Simulation summary

When Ga$_2$ZnNi [No. 136] is calculated with r2SCAN, the density is 7.24 g/cm³, the energy above competing phases is 56 meV/atom, the cohesive energy is 3.17 eV/atom and the states at Fermi level is 0.26 per eV per atom.
We ran a learned potential on silicon-arsenic-tellurium glass (7 at.% Si, 22 at.% As and 71 at.% Te) and found that its density is 5.324 g/cm³, its number density is 29.404 atoms/nm³ and its mean coordination is 2.562.
We ran r2SCAN on CuO [No. 127] and found that its density is 6.51 g/cm³ and its states at Fermi level is 0.054 per eV per atom. Measurements on CuO (C2/c) find a density of 6.4 g/cm³ (293 to 298 K).
When Cs3Bi7 [P212121] is calculated with r2SCAN+rVV10, the density is 6.92 g/cm³ and the cohesive energy is 2.30 eV/atom.
When SiSe$_2$ [No. 14] is calculated with r2SCAN+rVV10, the density is 3.80 g/cm³, the energy above competing phases is -500 meV/atom and the cohesive energy is 3.91 eV/atom. Experiment gives SiSe2 (Ibam) a density of 3.65 g/cm³. Experiment gives SiSe2 (phase not stated) a cohesive energy of 3.61 eV per atom (heats of formation).
When C$_{22}$H$_3$ [No. 2] is calculated with r2SCAN+rVV10, the density is 2.16 g/cm³, the energy above competing phases is 40 meV/atom, the cohesive energy is 7.06 eV/atom and the states at Fermi level is 0.00 per eV per atom.
We ran r2SCAN on glassy cobalt-iron-silicon-boron (67 at.% Co, 5 at.% Fe, 12 at.% Si and 16 at.% B) (remark: a learned potential made the glass) and found that its density is 7.82 g/cm³.
We ran r2SCAN on AgBO$_2$ [No. 122] and found that its density is 6.760 g/cm³, its mean distance to the nearest neighbour is 1.727 Å, its lattice constant a is 4.676 Å, its lattice constant c is 6.771 Å and its mean distance from the Ag site to its 4 nearest neighbours is 2.402 Å.
We ran r2SCAN+rVV10 on W$_6$BaTe$_6$ [No. 174] and found that its density is 9.31 g/cm³, its cohesive energy is 5.55 eV/atom and its states at Fermi level is 0.19 per eV per atom.
When CuAgSe$_2$ [No. 138] is calculated with r2SCAN, the density is 5.26 g/cm³, the energy above competing phases is 118 meV/atom and the cohesive energy is 3.00 eV/atom.
When Mg$_3$SeTe$_2$ [No. 119] is calculated with PBEsol, the density is 3.657 g/cm³, the mean distance to the nearest neighbour is 2.690 Å, the lattice constant a is 4.449 Å, the lattice constant c is 18.68 Å and the mean distance from the Mg site to its 4 nearest neighbours is 2.717 Å.
We ran r2SCAN on SnCu$_2$ [No. 164] and found that its density is 8.725 g/cm³, its mean distance to the nearest neighbour is 2.637 Å, its lattice constant a is 4.435 Å, its lattice constant c is 5.492 Å and its mean distance from the Sn site to its 14 nearest neighbours is 2.956 Å.
We ran r2SCAN on TiYSbO$_6$ [No. 149] and found that its density is 5.23 g/cm³, its energy above competing phases is 20 meV/atom and its cohesive energy is 6.00 eV/atom.
We ran a learned potential on amorphous Si12Sb10As7Te71 and found that its density is 5.253 g/cm³, its number density is 28.399 atoms/nm³ and its mean coordination is 2.647.
We ran r2SCAN+rVV10 on (Hf$_{0.67}$Si$_{0.27}$Ti$_{0.06}$)O$_2$ glass (remark: a learned potential made the glass) and found that its density is 7.04 g/cm³.
We ran r2SCAN+rVV10 on antimony-selenium glass (9 at.% Sb and 91 at.% Se) (remark: a learned potential made the glass) and found that its density is 4.447 g/cm³.
When Al2B5 [C2/m] is calculated with r2SCAN, the density is 2.92 g/cm³, the energy above competing phases is 24 meV/atom, the cohesive energy is 5.49 eV/atom and the states at Fermi level is 0.14 per eV per atom.
We ran r2SCAN on ZrCu$_2$Te$_2$Se [No. 12] and found that its density is 6.31 g/cm³, its energy above competing phases is 0 meV/atom and its cohesive energy is 4.14 eV/atom.
We ran r2SCAN+rVV10 on amorphous Sb33Ge13Te54 (remark: a learned potential made the glass) and found that its density is 5.818 g/cm³, its Young's modulus is 22.825 GPa, its mean coordination is 2.783, its mean bond length is 2.857 Å and its formation energy is 0.024 eV/atom.
We ran r2SCAN+rVV10 on CuY$_6$Cs$_5$Se$_{12}$ [No. 189] and found that its density is 4.81 g/cm³, its energy above competing phases is 35 meV/atom and its cohesive energy is 4.69 eV/atom.
We ran r2SCAN on ReGaSi [I4mm] and found that its density is 11.54 g/cm³ and its cohesive energy is 5.29 eV/atom.
We ran r2SCAN+rVV10 on Hf$_{19.3}$Si$_{11.5}$Sc$_3$O$_{66.2}$ glass (remark: a learned potential made the glass) and found that its density is 6.574 g/cm³, its Young's modulus is 114.093 GPa, its mean coordination of the cations is 5.488, its mean bond length is 1.984 Å and its formation energy is -3.446 eV/atom.
We ran r2SCAN+rVV10 on ordered K$_{0.8}$Na$_{0.2}$Cl [No. 166] and found that its density is 2.09 g/cm³, its energy above competing phases is 13 meV/atom and its cohesive energy is 3.38 eV/atom.
We ran r2SCAN on glassy iron-hafnium-tungsten-boron (57 at.% Fe, 13 at.% Hf, 10 at.% W and 20 at.% B) (remark: a learned potential made the glass) and found that its density is 10.3 g/cm³.